{"formula": "SrNiPuO6", "sg": "C2/c", "xc": "r2SCAN+U", "rms displacement at 298 K (Sr, a) [Å]": 0.096, "rms displacement at 298 K (Sr, b) [Å]": 0.097, "rms displacement at 298 K (Sr, c) [Å]": 0.077, "rms displacement at 298 K (Ni, a) [Å]": 0.075, "rms displacement at 298 K (Ni, b) [Å]": 0.067, "rms displacement at 298 K (Ni, c) [Å]": 0.091}
{"formula": "As2CuFe2H2O10", "sg": "P-1", "xc": "r2SCAN+U", "rms displacement at 298 K (O, a) [Å]": 0.099, "rms displacement at 298 K (O, b) [Å]": 0.095, "rms displacement at 298 K (O, c) [Å]": 0.097}
{"formula": "Pt2Te", "sg": "P63/mmc", "xc": "r2SCAN", "rms displacement at 298 K (Pt, c) [Å]": 0.076, "rms displacement at 298 K (Pt, perpendicular to c) [Å]": 0.079, "rms displacement at 298 K (Te, c) [Å]": 0.102, "rms displacement at 298 K (Te, perpendicular to c) [Å]": 0.073}
{"formula": "Pb2O(SO4)", "sg": "C2/m", "xc": "r2SCAN", "rms displacement at 298 K (Pb, a) [Å]": 0.117, "rms displacement at 298 K (Pb, b) [Å]": 0.138, "rms displacement at 298 K (Pb, c) [Å]": 0.123, "rms displacement at 298 K (S, a) [Å]": 0.100, "rms displacement at 298 K (S, b) [Å]": 0.135, "rms displacement at 298 K (S, c) [Å]": 0.121}
{"formula": "HoO3Sc", "sg": "Pnma", "xc": "r2SCAN", "rms displacement at 298 K (O, a) [Å]": 0.076, "rms displacement at 298 K (O, b) [Å]": 0.092, "rms displacement at 298 K (O, c) [Å]": 0.079}
{"formula": "lithiowodginite (LiO8Ta3)", "xc": "r2SCAN", "rms displacement at 298 K (O, a) [Å]": 0.079, "rms displacement at 298 K (O, b) [Å]": 0.079, "rms displacement at 298 K (O, c) [Å]": 0.076}
{"formula": "BaO9TeW2", "sg": "P21", "xc": "r2SCAN", "rms displacement at 298 K (Te, a) [Å]": 0.077, "rms displacement at 298 K (Te, b) [Å]": 0.082, "rms displacement at 298 K (Te, c) [Å]": 0.084, "rms displacement at 298 K (O, a) [Å]": 0.110, "rms displacement at 298 K (O, b) [Å]": 0.102, "rms displacement at 298 K (O, c) [Å]": 0.100}
{"formula": "Ag2GaS4Sb", "sg": "Pmn21", "xc": "r2SCAN", "rms displacement at 298 K (Sb, a) [Å]": 0.125, "rms displacement at 298 K (Sb, b) [Å]": 0.124, "rms displacement at 298 K (Sb, c) [Å]": 0.128, "rms displacement at 298 K (S, a) [Å]": 0.116, "rms displacement at 298 K (S, b) [Å]": 0.127, "rms displacement at 298 K (S, c) [Å]": 0.129}
{"formula": "Br2Ni", "sg": "R-3m", "xc": "r2SCAN+U+rVV10", "rms displacement at 298 K (Ni, c) [Å]": 0.125, "rms displacement at 298 K (Ni, perpendicular to c) [Å]": 0.096, "rms displacement at 298 K (Br, c) [Å]": 0.118, "rms displacement at 298 K (Br, perpendicular to c) [Å]": 0.103}
{"formula": "Ca3MoN4", "sg": "Pmn21", "xc": "r2SCAN", "rms displacement at 298 K (Ca, a) [Å]": 0.086, "rms displacement at 298 K (Ca, b) [Å]": 0.085, "rms displacement at 298 K (Ca, c) [Å]": 0.094, "rms displacement at 298 K (Mo, a) [Å]": 0.069, "rms displacement at 298 K (Mo, b) [Å]": 0.066, "rms displacement at 298 K (Mo, c) [Å]": 0.075}
{"formula": "La2MgTiO6", "sg": "P21/c", "xc": "r2SCAN", "rms displacement at 298 K (Ti, a) [Å]": 0.062, "rms displacement at 298 K (Ti, b) [Å]": 0.063, "rms displacement at 298 K (Ti, c) [Å]": 0.062, "rms displacement at 298 K (O, a) [Å]": 0.080, "rms displacement at 298 K (O, b) [Å]": 0.085, "rms displacement at 298 K (O, c) [Å]": 0.082}
{"formula": "Cu2HgSSe3Sn", "sg": "Cm", "xc": "r2SCAN", "rms displacement at 298 K (S, a) [Å]": 0.112, "rms displacement at 298 K (S, b) [Å]": 0.111, "rms displacement at 298 K (S, c) [Å]": 0.107}
{"formula": "AgKO6P2", "sg": "P21/c", "xc": "r2SCAN", "rms displacement at 298 K (P, a) [Å]": 0.118, "rms displacement at 298 K (P, b) [Å]": 0.111, "rms displacement at 298 K (P, c) [Å]": 0.109, "rms displacement at 298 K (O, a) [Å]": 0.144, "rms displacement at 298 K (O, b) [Å]": 0.139, "rms displacement at 298 K (O, c) [Å]": 0.139}
{"formula": "Sr2Zr7O16", "sg": "R-3", "xc": "r2SCAN", "rms displacement at 298 K (Sr, c) [Å]": 0.068, "rms displacement at 298 K (Sr, perpendicular to c) [Å]": 0.073, "rms displacement at 298 K (Zr, c) [Å]": 0.055, "rms displacement at 298 K (Zr, perpendicular to c) [Å]": 0.058, "rms displacement at 298 K (O, c) [Å]": 0.073, "rms displacement at 298 K (O, perpendicular to c) [Å]": 0.074}
{"formula": "CaMnO12P3Ti", "sg": "Cc", "xc": "r2SCAN+U", "rms displacement at 298 K (Ca, a) [Å]": 0.123, "rms displacement at 298 K (Ca, b) [Å]": 0.122, "rms displacement at 298 K (Ca, c) [Å]": 0.088, "rms displacement at 298 K (Mn, a) [Å]": 0.076, "rms displacement at 298 K (Mn, b) [Å]": 0.080, "rms displacement at 298 K (Mn, c) [Å]": 0.067}
{"formula": "Cl5CsSr2", "sg": "Immm", "xc": "r2SCAN+rVV10", "rms displacement at 298 K (Cs, a) [Å]": 0.176, "rms displacement at 298 K (Cs, b) [Å]": 0.163, "rms displacement at 298 K (Cs, c) [Å]": 0.158, "rms displacement at 298 K (Sr, a) [Å]": 0.122, "rms displacement at 298 K (Sr, b) [Å]": 0.114, "rms displacement at 298 K (Sr, c) [Å]": 0.116}
{"formula": "As3BrHg2", "sg": "C2/c", "xc": "r2SCAN+rVV10", "rms displacement at 298 K (Hg, a) [Å]": 0.137, "rms displacement at 298 K (Hg, b) [Å]": 0.134, "rms displacement at 298 K (Hg, c) [Å]": 0.148, "rms displacement at 298 K (As, a) [Å]": 0.109, "rms displacement at 298 K (As, b) [Å]": 0.109, "rms displacement at 298 K (As, c) [Å]": 0.103}
{"formula": "LuV2O6", "sg": "P-1", "xc": "r2SCAN+U", "rms displacement at 298 K (Lu, a) [Å]": 0.076, "rms displacement at 298 K (Lu, b) [Å]": 0.069, "rms displacement at 298 K (Lu, c) [Å]": 0.067, "rms displacement at 298 K (V, a) [Å]": 0.063, "rms displacement at 298 K (V, b) [Å]": 0.066, "rms displacement at 298 K (V, c) [Å]": 0.058}
{"formula": "Ag2Nb4O11", "sg": "Cc", "xc": "r2SCAN", "rms displacement at 298 K (O, a) [Å]": 0.097, "rms displacement at 298 K (O, b) [Å]": 0.088, "rms displacement at 298 K (O, c) [Å]": 0.094}
{"formula": "Gd2W2O9", "sg": "P-1", "xc": "r2SCAN", "rms displacement at 298 K (Gd, a) [Å]": 0.069, "rms displacement at 298 K (Gd, b) [Å]": 0.077, "rms displacement at 298 K (Gd, c) [Å]": 0.075, "rms displacement at 298 K (W, a) [Å]": 0.060, "rms displacement at 298 K (W, b) [Å]": 0.059, "rms displacement at 298 K (W, c) [Å]": 0.062}
{"formula": "Rb2S5", "sg": "P212121", "xc": "r2SCAN+rVV10", "rms displacement at 298 K (Rb, a) [Å]": 0.165, "rms displacement at 298 K (Rb, b) [Å]": 0.156, "rms displacement at 298 K (Rb, c) [Å]": 0.164, "rms displacement at 298 K (S, a) [Å]": 0.161, "rms displacement at 298 K (S, b) [Å]": 0.175, "rms displacement at 298 K (S, c) [Å]": 0.174}
{"formula": "CaB2O2(OH)4", "sg": "C2/c", "xc": "r2SCAN", "rms displacement at 298 K (B, a) [Å]": 0.085, "rms displacement at 298 K (B, b) [Å]": 0.088, "rms displacement at 298 K (B, c) [Å]": 0.074, "rms displacement at 298 K (O, a) [Å]": 0.098, "rms displacement at 298 K (O, b) [Å]": 0.099, "rms displacement at 298 K (O, c) [Å]": 0.097}
{"formula": "Ni9Ti2Zr", "sg": "R-3m", "xc": "r2SCAN", "rms displacement at 298 K (Zr, c) [Å]": 0.063, "rms displacement at 298 K (Zr, perpendicular to c) [Å]": 0.058, "rms displacement at 298 K (Ti, c) [Å]": 0.069, "rms displacement at 298 K (Ti, perpendicular to c) [Å]": 0.067, "rms displacement at 298 K (Ni, c) [Å]": 0.066, "rms displacement at 298 K (Ni, perpendicular to c) [Å]": 0.067}
{"formula": "Cl4Nb", "sg": "C2/m", "xc": "r2SCAN+rVV10", "rms displacement at 298 K (Nb, a) [Å]": 0.125, "rms displacement at 298 K (Nb, b) [Å]": 0.100, "rms displacement at 298 K (Nb, c) [Å]": 0.137, "rms displacement at 298 K (Cl, a) [Å]": 0.155, "rms displacement at 298 K (Cl, b) [Å]": 0.129, "rms displacement at 298 K (Cl, c) [Å]": 0.157}